| formula | symmetry | theory | result |
|---|---|---|---|
| Ga2CS | P3m1, trigonal | revTPSS | cell volume V 64.29 Å³; number of atoms in the cell 4 |
| NiPtCo2 | P4/mmm, tetragonal | SevenNet-l3i5 (machine-learned potential) | volume of the conventional unit cell 48.76 Å³; number of atoms in the cell 4 |
| Zr3AsTe3 | P6_3/m, hexagonal | r²SCAN | unit-cell volume (14 atoms) 409.2 Å³; volume per atom 29.23 Å³ |
| ZnPt3Ca2Si4 | P-4m2, tetragonal | r²SCAN | unit cell volume (Z = 1) 174.1 Å³ |
| In3Rh | P4_2/mnm, tetragonal | r²SCAN | cell volume V 355.0 Å³; number of atoms in the cell 16 |
| Rh3VY2 | R-3m, rhombohedral | optPBE-vdW | cell volume (hexagonal axes) 323.8 Å³; number of atoms in the cell 18; volume per atom 17.99 Å³ |
| Mn | Im-3m, cubic | LDA | unit cell volume (2 atoms) 20.25 Å³ |
| LiMn2CrO6 | R3 | r²SCAN+U | unit cell volume (hexagonal axes, 30 atoms) 278.4 Å³ |
| HfTaGaC | P-3m1 | MACE-MPA-0 (machine-learned potential) | volume of the unit cell 123.6 Å³; number of atoms in the cell 8; volume per atom 15.45 Å³ |
| Ga3Al2As3P2 | Cm | PET-OMAD-S (machine-learned potential) | volume of the unit cell 434.4 Å³; number of formula units Z 2 |
| Sn3Ge2Pb | P3m1, trigonal | GGA-PBE | volume of the unit cell (Z = 1) 201.1 Å³ |
| Mo4S3Te2Se3 | Pm | rev-vdW-DF2 | unit-cell volume 249.7 Å³; number of atoms in the cell 12 |